Ga4AlP3As2 (#160)
functional: MACE-MPA-0+D3(BJ) (machine-learned potential)
Voigt–Reuss–Hill shear modulus: 40.68 GPa
Hill-averaged Young's modulus: 105.2 GPa
C11: 149.0 GPa
C12: 58.46 GPa
C13: 49.26 GPa
C33: 153.4 GPa

HgZn3Te4 (#25)
functional: Stillinger-Weber (force field)
Voigt–Reuss–Hill shear modulus: 18.81 GPa
Hill-averaged Young's modulus: 50.18 GPa
Poisson's ratio (Hill): 0.334
aggregate compressional wave velocity V_P: 3.445 km/s
transverse elastic wave velocity in the polycrystal: 1.720 km/s
Debye temperature (elastic): 185.7 K

InLuZn (#189)
functional: PBEsol
Voigt–Reuss–Hill shear modulus: 50.48 GPa
Hill-averaged Young's modulus: 124.9 GPa
C11: 144.3 GPa
C12: 40.35 GPa
C13: 57.21 GPa
C33: 115.1 GPa

Ta2GaC (#166)
functional: SevenNet-0 (machine-learned potential)
Voigt–Reuss–Hill shear modulus: 52.15 GPa
Hill-averaged Young's modulus: 142.2 GPa
C11: 229.9 GPa
C12: 118.9 GPa
C13: 153.5 GPa
C33: 276.1 GPa

PbHgSeTe (#8)
functional: r2SCAN
Voigt–Reuss–Hill shear modulus: 8.93 GPa
Hill-averaged Young's modulus: 24.57 GPa
highest Γ-point phonon frequency of the simulation cell: 184.6 cm^-1
Poisson's ratio (Hill): 0.376
aggregate compressional wave velocity V_P: 2.421 km/s
transverse elastic wave velocity in the polycrystal: 1.080 km/s

Sn4Ge2STe5 (#156)
functional: MACE-MPA-0 (machine-learned potential)
Voigt–Reuss–Hill shear modulus: 7.55 GPa
Hill-averaged Young's modulus: 20.37 GPa
C11: 56.17 GPa
C12: 20.67 GPa
C13: 17.03 GPa
C33: 18.36 GPa

ReOs7 (#187)
functional: PET-OMAD-S (machine-learned potential)
Voigt–Reuss–Hill shear modulus: 225.1 GPa
Hill-averaged Young's modulus: 562.9 GPa
highest Γ-point phonon frequency of the simulation cell: 215.9 cm^-1
mixing energy relative to Re and Os in the P63/mmc structure: -29.81 meV/atom
Poisson's ratio (Hill): 0.250
aggregate compressional wave velocity V_P: 5.470 km/s

Cs2CdS2 (#72)
functional: PBEsol
Voigt–Reuss–Hill shear modulus: 7.04 GPa
Hill-averaged Young's modulus: 19.09 GPa
Poisson's ratio (Hill): 0.356
aggregate compressional wave velocity V_P: 2.692 km/s
transverse elastic wave velocity in the polycrystal: 1.272 km/s

YSc2S3 (P-3m1)
functional: PET-OMat-S (machine-learned potential)
Voigt–Reuss–Hill shear modulus: 38.04 GPa
Hill-averaged Young's modulus: 100.8 GPa
C11: 144.6 GPa
C12: 59.02 GPa
C13: 83.96 GPa
C33: 121.1 GPa

CdSnAsSb (#160)
functional: PET-OMat-S (machine-learned potential)
Voigt–Reuss–Hill shear modulus: 14.61 GPa
Hill-averaged Young's modulus: 38.72 GPa
C11: 70.47 GPa
C12: 32.42 GPa
C13: 17.84 GPa
C33: 59.71 GPa

CaIn2P2 (R-3m)
functional: PET-OMAD-S (machine-learned potential)
Voigt–Reuss–Hill shear modulus: 33.70 GPa
Hill-averaged Young's modulus: 84.23 GPa
C11: 112.8 GPa
C12: 28.83 GPa
C13: 30.50 GPa
C33: 100.5 GPa

Mg4S2SeTe (#160)
functional: PET-MAD-S 1.6 (machine-learned potential)
Voigt–Reuss–Hill shear modulus: 18.93 GPa
Hill-averaged Young's modulus: 50.21 GPa
C11: 78.42 GPa
C12: 34.92 GPa
C13: 30.04 GPa
C33: 86.50 GPa

Cu3NiTe4 (#215)
functional: MACE-MPA-0 (machine-learned potential)
Voigt–Reuss–Hill shear modulus: 9.81 GPa
Hill-averaged Young's modulus: 24.92 GPa
C11: 27.88 GPa
C12: 13.09 GPa
C44: 11.86 GPa
Poisson's ratio (Hill): 0.270

Ca3GdNP2 (#71)
functional: MACE-MPA-0 (machine-learned potential)
Voigt–Reuss–Hill shear modulus: 42.84 GPa
Hill-averaged Young's modulus: 105.8 GPa
Poisson's ratio (Hill): 0.235
aggregate compressional wave velocity V_P: 5.789 km/s
transverse elastic wave velocity in the polycrystal: 3.408 km/s
Debye temperature (elastic): 396.9 K

Cd6S5Te (#156)
functional: PBEsol
Voigt–Reuss–Hill shear modulus: 15.62 GPa
Hill-averaged Young's modulus: 42.89 GPa
C11: 78.34 GPa
C12: 48.28 GPa
C13: 41.10 GPa
C33: 88.64 GPa

Cd3ZnSe2Te2 (#160)
functional: Stillinger-Weber (force field)
Voigt–Reuss–Hill shear modulus: 24.20 GPa
Hill-averaged Young's modulus: 62.41 GPa
C11: 84.06 GPa
C12: 33.25 GPa
C13: 30.82 GPa
C33: 87.17 GPa

CaCdSe2 (#166)
functional: SevenNet-l3i5 (machine-learned potential)
Voigt–Reuss–Hill shear modulus: 21.44 GPa
Hill-averaged Young's modulus: 57.25 GPa
C11: 89.52 GPa
C12: 45.43 GPa
C13: 40.94 GPa
C33: 88.54 GPa

MgMo5S8 (F-43m), on the lattice of MgMo5Se8
functional: r2SCAN
Voigt–Reuss–Hill shear modulus: 36.09 GPa
Hill-averaged Young's modulus: 89.02 GPa
C11: 89.78 GPa
C12: 38.54 GPa
C44: 45.41 GPa

SrGaP (P3m1)
functional: PBEsol
Voigt–Reuss–Hill shear modulus: 28.91 GPa
Hill-averaged Young's modulus: 72.04 GPa
C11: 93.70 GPa
C12: 26.93 GPa
C13: 32.68 GPa
C33: 60.14 GPa

NbWSiC3 (#156)
functional: PET-OMat-S (machine-learned potential)
Voigt–Reuss–Hill shear modulus: 54.34 GPa
Hill-averaged Young's modulus: 149.6 GPa
C11: 294.9 GPa
C12: 134.0 GPa
C13: 142.6 GPa
C33: 404.8 GPa

BiInF6 (R-3)
functional: PET-MAD-S 1.6 (machine-learned potential)
remark: doubtful: it relaxed to a cell whose proportions differ from the given one's by over 8%
Voigt–Reuss–Hill shear modulus: 13.86 GPa
Hill-averaged Young's modulus: 32.58 GPa
C11: 26.34 GPa
C12: 0.42 GPa
C13: 19.08 GPa
C33: 59.14 GPa

SrAg6Si2 (#123)
functional: r2SCAN
remark: doubtful
Voigt–Reuss–Hill shear modulus: 36.24 GPa
C33: 127.6 GPa
Poisson's ratio (Hill): 0.317
aggregate compressional wave velocity V_P: 4.191 km/s
transverse elastic wave velocity in the polycrystal: 2.170 km/s
Debye temperature (elastic): 271.2 K

LaPdSi (#187)
functional: MACE-MPA-0 (machine-learned potential)
Voigt–Reuss–Hill shear modulus: 25.66 GPa
Hill-averaged Young's modulus: 68.90 GPa
C11: 125.3 GPa
C12: 77.23 GPa
C13: 54.56 GPa
C33: 74.00 GPa

KNaCdSn (F-43m)
functional: PET-OMat-S (machine-learned potential)
Voigt–Reuss–Hill shear modulus: 7.00 GPa
Hill-averaged Young's modulus: 18.84 GPa
C11: 33.24 GPa
C12: 13.92 GPa
C44: 5.63 GPa
Poisson's ratio (Hill): 0.346

Sr2GeO4 (I4/mmm)
functional: PBEsol
Voigt–Reuss–Hill shear modulus: 77.30 GPa
Hill-averaged Young's modulus: 193.3 GPa
Poisson's ratio (Hill): 0.250
aggregate compressional wave velocity V_P: 6.369 km/s
transverse elastic wave velocity in the polycrystal: 3.675 km/s
Debye temperature (elastic): 517.6 K

CdMgSeTe (R3m)
functional: PET-OMat-S+D3(BJ) (machine-learned potential)
Voigt–Reuss–Hill shear modulus: 12.95 GPa
Hill-averaged Young's modulus: 35.29 GPa
C11: 66.08 GPa
C12: 35.02 GPa
C13: 29.77 GPa
C33: 64.28 GPa